DFT-r2SCAN run on La2NiAu3 (Pmm2) finished: mean Bader atomic volume of lanthanum = 21.8 Å3, mean Bader atomic volume of nickel = 17.7 Å3, mean Bader atomic volume of gold = 26.3 Å3